Within r2SCAN meta-GGA, Al1 Ga1 Pr1 in P-6m2, #187 is found to have a praseodymium d-band DOS at the Fermi level of 0.83 per eV per Pr atom.